DFT results

B20 CrSi was studied in DFT (PBEsol), where its magnetization M equals 0.00 μ_B/atom.
Within DFT (r2SCAN), KAm(NH2)4 (space group C2/c) is found to have a density of states effective mass for electrons of 3.4 m_0, an effective density of states for electrons at room temperature of 1.6e+20 cm^-3, a spacing of the two lowest conduction bands in the spin channel of the CBM of 0.10 eV, an energy offset to the CBM of the other spin channel of 0.99 eV, an effective mass (holes) of 9.8 m_0 and a valence band DOS mass of 5.2 m_0.